Al1 Mn2 Y1 (No. 26) | DFT-r2SCAN | unit-cell volume 153.4 Å³ | number of formula units Z 2
Ag1 Te3 Tl2 Y1 (No. 11) | r2SCAN+rVV10 | cell volume V (14 atoms) 443.2 Å³ | volume per atom 31.66 Å³
marcasite-type ruthenium diantimonide | DFT-PBE | unit cell volume (6 atoms) 131.1 Å³
MoReS4 (Pm) | PBE+D3(BJ) | conventional cell volume (Z = 1) 102.1 Å³
Ba3 Hf2 Te7 (No. 139) | DFT-PBEsol | unit-cell volume (24 atoms) 853.9 Å³
Ag5 Cu4 (No. 139) | DFT-r2SCAN (remark: doubtful: two programs disagree under PBEsol) | volume of the conventional unit cell 265.7 Å³ | number of formula units Z 2 | volume per atom 14.76 Å³
cadmium chloride (No. 58) | PET-OMat-S (machine-learned potential) | cell volume (6 atoms) 156.8 Å³
Co(C5H3ON4)(N3)·H2O (No. 14) | r2SCAN+rVV10 | conventional cell volume (80 atoms) 805.6 Å³
Nb2SnC MAX phase (P63/mmc) | r2SCAN+rVV10 | unit cell volume (Z = 2) 126.2 Å³
K4H3Br (Pmmm) | DFT-r2SCAN | conventional cell volume (8 atoms) 218.3 Å³
Ag1 Au1 Ca2 (No. 123) | DFT (LDA) | volume of the conventional unit cell (Z = 1) 88.31 Å³
pyroxene-type iron metagermanate | DFT-PBEsol | volume of the conventional unit cell (Z = 8) 440.6 Å³
B1 germanium carbide | DFT-PBEsol | unit-cell volume (Z = 4) 81.70 Å³
Au1 Pt1 (No. 59) | vdW-DF3-opt2 | unit cell volume 65.32 Å³ | number of atoms in the cell 4
BaNi2Ge2 (Fmmm) | DFT-PBEsol | unit cell volume (20 atoms) 388.6 Å³ | volume per atom 19.43 Å³
L12 ScPt3 (No. 221) | DFT-PBEsol | conventional cell volume 61.70 Å³ | number of formula units Z 1
In4P3Sb (Pmm2) | DFT-PBEsol | unit cell volume 219.7 Å³ | number of atoms in the cell 8
V4PtGa (Cmc21) | DFT-r2SCAN | cell volume V (24 atoms) 329.3 Å³ | volume per atom 13.72 Å³
As2 Nb4 O1 (No. 187) | DFT-PBEsol | conventional cell volume 114.7 Å³ | number of formula units Z 1
barium orthothiophosphate (No. 164) | r2SCAN+rVV10 | unit cell volume (13 atoms) 329.3 Å³
Au1 Hf1 Nb1 Ti1 (No. 99) | WC | volume of the unit cell (Z = 1) 71.28 Å³
Bi1 Gd1 O4 (No. 14) | DFT-PBEsol | cell volume V 326.9 Å³ | number of formula units Z 4
Au2 Ga1 In1 O4 (No. 187) | r2SCAN+D3(BJ) | unit cell volume 211.2 Å³ | number of formula units Z 2
AlTi4N3 MAX phase | DFT-PBE | cell volume 182.1 Å³ | number of formula units Z 2 | volume per atom 11.38 Å³